Calculated properties

Ti2TaZn (P4/mmm) | WC (remark: doubtful: it includes the strain energy of another functional's geometry) | formation energy: -0.12 eV per atom
C2H6O6P2Pu (P2_1/c) | r2SCAN+rVV10 | electron mass (along c): 33 m_e
27R-SiC (R3m), (01-12) surface | r2SCAN (remark: may be polar) | surface energy: 3.28 J/m² [measured: SiC (hexagonal, P63mc): mean surface energy 3 J/m²]
LiSrP (P-6m2), -2.4% biaxial strain in the (11-20) plane | HSE06 | lattice constant a: 4.205 Å | lattice constant c: 4.138 Å | density: 3.237 g/cm³ | mean distance to the nearest neighbour: 2.664 Å | shortest distance from Sr to its first shell of neighbours: 3.162 Å | longest distance from Sr to its first shell of neighbours: 3.227 Å
CuMn2V3(PO4)6 (P1) | r2SCAN+U | field gradient Vzz (Cu): 25.8 ×10²¹ V/m² | field gradient's asymmetry (Cu): 0.41 | quadrupole coupling size (Cu): 137 MHz | highest NQR line (Cu): 70.5 MHz
ordered Mg0.25Zn0.75Se0.75Te0.25 (P3m1), +1% biaxial strain in the (11-20) plane | PBEsol | lowest optical phonon at the zone centre (negative if imaginary): 37.64 cm⁻¹
PtSe2 (Pnma) | r2SCAN | energy above hull: 88 meV/atom | cohesive energy: 3.95 eV/atom | density: 9.04 g/cm³ | formation energy with spin-orbit coupling: -0.362 eV/atom [measured: PtSe2 (P-3m1): density 9.53 g/cm³]
Tl2HgSnTe4 (I-42m) | r2SCAN and r2SCAN+rVV10 | electronic permittivity: 13.6 | ionic permittivity: 18.0 | refractive index: 3.69 | birefringence: 0.313 | reflectance below the gap: 0.329 | electronic polarisability: 50.2 Å³ per formula unit
Pbcn W2C(010) on P63mc AlN(10-10) | r2SCAN+rVV10 with HSE06 band edges (remark: this method failed a lab check: a barrier's change between two metals on one substrate) | electron barrier: 2.43 eV | hole barrier: 3.22 eV
Ca3AlP3 (Pnma), substitutional C on the P site (CP), site 4c at 0.04 0.25 0.35 | HSE06 (remark: further charges may be stable) | transition level above valence band (0/-1): 0.24 eV | transition level below conduction band (0/-1): 1.32 eV
cubic CsHgCl3 | r2SCAN+rVV10 | elastic constant (C11): 61.5 GPa | elastic constant (C12): 25.2 GPa | elastic constant (C44): 11.9 GPa
Sc5InGa4 (P4/mmm) | r2SCAN | interband ε2 (3 eV): 16 | interband ε2 (5 eV): 9.0